First-principles data

Ni₆BSi₂ (space group #189); DFT-PBEsol; unit-cell volume (Z = 1): 89.60 Å³
CdZnSe₂O₆ (space group #14); DFT-PBEsol; volume of the unit cell (20 atoms): 246.8 Å³
ScBiO₂ (space group #42); r²SCAN+rVV10; volume of the conventional unit cell (Z = 32): 2156 Å³
Hf2SnSe3Te3 (space group P3m1); rev-vdW-DF2; cell volume V (Z = 1): 255.4 Å³
Zr6CuBi2 (space group P-62m); SevenNet-0 (machine-learned potential); volume of the conventional unit cell: 204.3 Å³; number of atoms in the cell: 9; volume per atom: 22.71 Å³
MgBaGe (space group #129); DFT-PBEsol; cell volume V: 166.7 Å³; number of formula units Z: 2
Sn₃Si (space group #115); PET-OMAD-S (machine-learned potential); conventional cell volume (4 atoms): 122.6 Å³
NaSn (space group P4/mmm); PET-OMAD-S (machine-learned potential); cell volume: 50.48 Å³; number of atoms in the cell: 2; volume per atom: 25.24 Å³